1. Bi2ThLi2 (P-3m1, No. 164): PET-OMat-S (machine-learned potential) G_Hill 22.66 GPa, modulus of elasticity (Hill average) 55.83 GPa, single-crystal elastic constant C11 76.70 GPa, single-crystal elastic constant C12 13.28 GPa, single-crystal elastic constant C13 20.47 GPa, single-crystal elastic constant C33 53.10 GPa
2. CrLaO4Br (C2/m, No. 12): r²SCAN V_zz(La) 1.38 ×10²¹ V/m², EFG asymmetry parameter η at the La site 0.55, modulus of the lanthanum nuclear quadrupole coupling e²Qq/h 6.87 MHz, highest zero-field quadrupole resonance frequency of the La nuclei 1.43 MHz, V_zz(Cr) 3.26 ×10²¹ V/m², EFG asymmetry parameter η at the Cr site 0.31